Computed values

When omeiite (OsAs2) in Pnnm is calculated with vdW-DF-cx, the unit cell volume (6 atoms) is 101.7 Å³.

We ran r2SCANh on CaBeO2 in I-42d and found that its unit cell volume (Z = 4) is 160.6 Å³ and its volume per atom is 10.04 Å³.

We ran r2SCAN on TiZrO4 in Pmc21 and found that its unit cell volume (12 atoms) is 223.3 Å³.

We ran r2SCAN on Nb6FeRu5 in C2/m and found that its conventional cell volume (Z = 2) is 374.4 Å³.

When Ca2PI in R-3m is calculated with HSE06, the unit-cell volume (hexagonal axes) is 357.8 Å³ and the number of formula units Z is 3.

When InGa5Te3Se3 in Cm is calculated with r2SCAN+D3(BJ), the cell volume (24 atoms) is 684.9 Å³.

We ran r2SCAN+U on Li3Cr5O8 in Pm and found that its conventional cell volume is 153.6 Å³, its number of formula units Z is 1 and its volume per atom is 9.600 Å³.

When CsVO2 in Pnma is calculated with r2SCAN+U, the volume of the unit cell (16 atoms) is 310.1 Å³.

When MgCuSTe in P4/mmm is calculated with AM05, the conventional cell volume is 79.01 Å³ and the number of atoms in the cell is 4.

We ran r2SCAN on fcc aluminium and found that its volume of the unit cell is 64.04 Å³, its number of atoms in the cell is 4 and its volume per atom is 16.01 Å³.

When K6B2Sb2AsP in P1 is calculated with r2SCAN, the unit cell volume (12 atoms) is 404.1 Å³.

We ran r2SCAN on Pb(PF6)Br in P1 and found that its volume of the conventional unit cell (9 atoms) is 152.0 Å³.

We ran r2SCAN on Ag3BiO4 in P-43n and found that its unit cell volume (Z = 2) is 230.7 Å³.

We ran revPBE on copper iron disulfide in I-42d and found that its cell volume V is 296.5 Å³ and its number of formula units Z is 4.

When Ni6ZnGe in P-6m2 is calculated with MACE-MPA-0 (machine-learned potential), the volume of the conventional unit cell is 91.24 Å³ and the number of atoms in the cell is 8.

We ran PBE on HfTi2Ni3Sn3 in Imm2 and found that its unit cell volume (Z = 2) is 325.5 Å³.